When CsVH2Br8 (P-1, no. 2) is calculated with r2SCAN+rVV10, the conduction-band effective mass at 12° to the b direction is 3.2 m_0, the electron mass 21° off the a-axis is 4.2 m_0 and the electron effective mass at 2° from c* is 12 m_0.